| compound | symmetry | system | functional | result |
|---|---|---|---|---|
| GaFeZnO$_{4}$ | Imma, orthorhombic | - | r2SCAN+U | m$_{h}$* (∥ b) 0.76 m0 |
| In$_{7}$Ag$_{2}$Sr$_{3}$ | R$\bar{3}$m, rhombohedral | - | r2SCAN | volume-normalised absorption cross-section of a small spherical particle in water over 400–700 nm 18 μm²/μm³; volume-normalised absorption cross-section of a small spherical particle in water over 700–1350 nm 4.1 μm²/μm³ |
| La6CuSb2 | P-62m | - | r2SCAN+rVV10 | saturation magnetization 0.11 T; spin polarization ratio at the Fermi level 46 % |
| elemental sulfur | P2$_{1}$/c, monoclinic | +2% isotropic strain within the (010) plane | r2SCAN+D3(BJ) | longest center-to-vertex distance in the S coordination polyhedron 2.202 Å |